DFT results

r2SCAN+rVV10 predicts that the Nb-terminated Nb2AlC(0001)/Bi(0001) interface has an interfacial cleavage energy of 1.86 J m-2, an adhesion work (no more than twice the surface energy of the metal) of 0.622 J m-2, a contact angle θ of 0 degrees and a separation between the metal and substrate slabs of 2.47 Å.
r2SCAN+rVV10 predicts that tetragonal Rb2CaH4(001)/cubic SrSe(100) has a work of separation (WoS) of 0.584 J m-2, a shortest film–substrate distance of 2.82 Å and an interfacial dipole shift of -1.45 eV.
r2SCAN+rVV10 gives Fm-3m CdF2(110) on F-43m BeTe(110) a work of separation (WoS) of 1.69 J m-2, a shortest film–substrate distance of 1.51 Å and an interfacial dipole shift of -0.919 eV.
r2SCAN+rVV10 gives rhombohedral KDyS2(0001)/cubic GaAs(111)A, fit 3 a work of separation (WoS) of 0.335 J m-2, a shortest film–substrate distance of 3.30 Å and an interfacial dipole shift of -1.68 eV.